Calculated properties

Task: estimate the r2SCAN with HSE06 band edges result for crystalline Ru₃Cu in contact with a-HfSiO₄, with 7 interfacial O atoms per nm² (remark: a learned potential made the glass; doubtful).
Answer: hole barrier height 2.695 eV

Q: What does r2SCAN+rVV10 with HSE06 band edges give for monolayer BiOI contacted by Cr(100) (remark: this method failed a lab check: a barrier's change between two contacts, against spectra)?
A: The hole barrier height is 2.748 eV.

Task: estimate the r2SCAN with hybrid band edges result for amorphous Ga0.5La0.5O1.09N0.27 on 4H-SiC (remark: a learned potential made the glass).
Answer: ΔEv (barrier for holes) 1.10 eV

Q: What does r2SCAN with HSE06 band edges give for crystalline Mo3TiC4 on amorphous Al2O3 with 4.5 O/nm² between them (remark: a learned potential made the glass; doubtful)?
A: The hole barrier height is 3.899 eV.

Q: What does r2SCAN with HSE06 band edges give for Cd₃Tl in contact with a-ZrO₂ (remark: a learned potential made the glass; doubtful)?
A: The hole barrier height is 4.005 eV.

Q: What does r2SCAN with hybrid band edges give for an a-Al₀.₅Sn₀.₅O₁.₅N₀.₁₇/GaN stack (remark: a learned potential made the glass)?
A: The ΔEv (barrier for holes) is 0.552 eV.

Q: What does r2SCAN with HSE06 band edges give for crystalline PtTa in contact with a-ZrO₂ (remark: a learned potential made the glass; doubtful)?
A: The hole barrier height is 3.695 eV.

Q: What does r2SCAN with HSE06 band edges give for largely disordered Zr₃Rh in contact with a-ZrO₂, with 7 interfacial O atoms per nm² (remark: a learned potential made the glass; doubtful)?
A: The hole barrier height is 4.345 eV.

Q: What does r2SCAN with HSE06 band edges give for Sc₃Nb in contact with a-Al₂O₃ (remark: a learned potential made the glass; doubtful)?
A: The hole barrier height is 4.939 eV.

Task: estimate the r2SCAN with hybrid band edges result for an a-Ga₀.₈Mg₀.₂O₁.₄/GaN stack (remark: a learned potential made the glass).
Answer: ΔEv (barrier for holes) 1.257 eV

Q: What does r2SCAN with HSE06 band edges give for Tl₃Lu in contact with a-HfSiO₄ (remark: a learned potential made the glass; doubtful)?
A: The hole barrier height is 4.98 eV.

Task: estimate the r2SCAN with HSE06 band edges result for crystalline MgMo in contact with a-Al₂O₃ (remark: a learned potential made the glass; doubtful).
Answer: hole barrier height 4.732 eV

Q: What does r2SCAN with hybrid band edges give for an a-Pr₀.₆La₀.₄O₁.₀₉N₀.₂₇/4H-SiC stack (remark: a learned potential made the glass; 4f levels left out)?
A: The ΔEv (barrier for holes) is 0.513 eV.

Q: What does r2SCAN with HSE06 band edges give for Ti3Ir on amorphous SiO2 (remark: a learned potential made the glass; doubtful)?
A: The hole barrier height is 5.543 eV.

Task: estimate the r2SCAN with hybrid band edges result for an a-Hf₀.₇Mg₀.₃O₁.₇/GaN stack (remark: a learned potential made the glass).
Answer: ΔEv (barrier for holes) 1.07 eV

Task: estimate the r2SCAN with hybrid band edges result for an a-Al₀.₆Y₀.₄O₁.₂₉N₀.₁₄/GaN stack (remark: a learned potential made the glass).
Answer: ΔEv (barrier for holes) 0.839 eV

Q: What does r2SCAN with hybrid band edges give for an a-Al₀.₉Si₀.₁O₀.₉₄N₀.₄/4H-SiC stack (remark: a learned potential made the glass)?
A: The ΔEv (barrier for holes) is 1.55 eV.

Q: What does r2SCAN with HSE06 band edges give for Al₃Co in contact with a-Al₂O₃ (remark: a learned potential made the glass; doubtful)?
A: The hole barrier height is 4.66 eV.

Q: What does r2SCAN with HSE06 band edges give for crystalline HfTa in contact with a-Al₂O₃, with 4.5 interfacial O atoms per nm² (remark: a learned potential made the glass; doubtful)?
A: The hole barrier height is 4.909 eV.

Task: estimate the r2SCAN with HSE06 band edges result for largely disordered Ru₃Ca in contact with a-ZrO₂, with 2 interfacial O atoms per nm² (remark: a learned potential made the glass; doubtful).
Answer: hole barrier height 3.877 eV

Q: What does r2SCAN with HSE06 band edges give for crystalline MoWN₂ in contact with a-HfSiO₄, with 7 interfacial O atoms per nm² (remark: a learned potential made the glass; doubtful)?
A: The hole barrier height is 3.998 eV.

Task: estimate the r2SCAN with HSE06 band edges result for Zr₃Y in contact with a-ZrO₂ (remark: a learned potential made the glass; doubtful).
Answer: hole barrier height 4.25 eV

Task: estimate the r2SCAN with HSE06 band edges result for largely disordered LaRu in contact with a-Al₂O₃, with 4.5 interfacial O atoms per nm² (remark: a learned potential made the glass; doubtful).
Answer: hole barrier height 5.103 eV

Q: What does r2SCAN with HSE06 band edges give for BeTi in contact with a-Al₂O₃ (remark: a learned potential made the glass; doubtful)?
A: The hole barrier height is 4.64 eV.